Simulation summary

Calculations on cubic Tl₂SiF₆ with hybrid DFT (HSE06) yield a magnetic moment of 0.00 μB/formula unit.
With DFT (r2SCAN), we obtain for PdRhVS₄ (Imma, orthorhombic) a magnetic moment of 1.57 μB/formula unit.
Calculations on Be3(BO3)F3 (Cmc21) with DFT (r2SCAN) yield a magnetic moment of 0.00 μB/formula unit.
Calculations on Gd3WB6Si (Cmcm) with PBE+U (remark: another spin order may be lower) yield a magnetic moment of 21.58 μB/formula unit.